{"compound": "ordered AgAsSe0.5S0.5", "space_group": "Pc, monoclinic", "method": "r2SCAN+D3(BJ)", "cell volume V [Å³]": 249.8, "number of atoms in the cell": 12}
{"compound": "Pt6Si2Ge", "space_group": "P-6", "method": "SevenNet-0 (machine-learned potential)", "cell volume V (9 atoms) [Å³]": 137.6}
{"compound": "IrCS4", "space_group": "P21/c, monoclinic", "method": "PET-MAD-S 1.6 (machine-learned potential)", "cell volume V [Å³]": 217.1, "number of atoms in the cell": 12}
{"compound": "MgAgPdAl2 intermetallic", "space_group": "P-1, triclinic", "method": "SOGGA", "cell volume V [Å³]": 163.1, "number of formula units Z": 2}